First-principles data

We ran PBEsol, for the best-conducting or the mean polarisation on Al2Zn2La (I4/mmm, tetragonal) (wavelength: 633, thickness: 10) and found that its energy of the lowest plasmon for the best-conducting or the mean polarisation is 12.99 eV.

When Sn2Al3Zn3Li12 (R3m, rhombohedral) (wavelength: 800, thickness: 10) is calculated with PBEsol, for the best-conducting or the mean polarisation, the energy of the lowest plasmon for the best-conducting or the mean polarisation is 1.89 eV.

We ran r2SCAN, for the best-conducting or the mean polarisation on GaCu2Ba (R-3m, rhombohedral) and found that its energy of the lowest plasmon for the best-conducting or the mean polarisation is 3.01 eV.

When TaHf2N4 (Cmmm, orthorhombic) (wavelength: 633, thickness: 10) is calculated with PBE, for the best-conducting or the mean polarisation, the energy of the lowest plasmon for the best-conducting or the mean polarisation is 1.59 eV and the photon energy at which transitions between bands give an ε2 of 1 for the best-conducting or the mean polarisation is 0.60 eV.

When Au3Li3GeSb2 (Imm2, orthorhombic) is calculated with r2SCAN, for the best-conducting or the mean polarisation, the energy of the lowest plasmon for the best-conducting or the mean polarisation is 2.85 eV.

We ran r2SCAN, for the best-conducting or the mean polarisation on Al16Rh7Li6 (Fm-3m, cubic) (remark: above a zero of ε1 at 2.40 eV that is too damped to count) and found that its energy of the lowest plasmon for the best-conducting or the mean polarisation is 17.11 eV.

When SnNi2Sc2 (P4/mbm, tetragonal) is calculated with r2SCAN, for the best-conducting or the mean polarisation (remark: above a zero of ε1 at 2.21 eV that is too damped to count), the energy of the lowest plasmon for the best-conducting or the mean polarisation is 14.72 eV.

When PdMg2Ca2 (I4/mmm, tetragonal) is calculated with r2SCAN, for the best-conducting or the mean polarisation, the energy of the lowest plasmon for the best-conducting or the mean polarisation is 9.99 eV.

We ran r2SCAN, for the best-conducting or the mean polarisation on cubic perovskite SrIrO3 (Pm-3m) and found that its energy of the lowest plasmon for the best-conducting or the mean polarisation is 1.56 eV.

When AlScB4 (Immm, orthorhombic) is calculated with r2SCAN, for the best-conducting or the mean polarisation (remark: above a zero of ε1 at 1.89 eV that is too damped to count), the energy of the lowest plasmon for the best-conducting or the mean polarisation is 20.42 eV.

When NbTe2 (Fd-3m, cubic) is calculated with r2SCAN+rVV10, for the best-conducting or the mean polarisation, the energy of the lowest plasmon for the best-conducting or the mean polarisation is 18.96 eV.

When LuGaH (Cmcm) is calculated with r2SCAN+rVV10, for the best-conducting or the mean polarisation, the energy of the lowest plasmon for the best-conducting or the mean polarisation is 16.12 eV.

We ran r2SCAN, for the best-conducting or the mean polarisation on PdNiLu2 (P4/mmm, tetragonal) (wavelength: 633, thickness: 10) (remark: above a zero of ε1 at 2.62 eV that is too damped to count) and found that its energy of the lowest plasmon for the best-conducting or the mean polarisation is 12.55 eV.

We ran r2SCAN, for the best-conducting or the mean polarisation on Sn5AlSr2 (P4/mmm, tetragonal) and found that its energy of the lowest plasmon for the best-conducting or the mean polarisation is 13.05 eV.

We ran r2SCAN, for the best-conducting or the mean polarisation on CuMg2 (Pnma, orthorhombic) (wavelength: 633, thickness: 10) and found that its energy of the lowest plasmon for the best-conducting or the mean polarisation is 10.72 eV.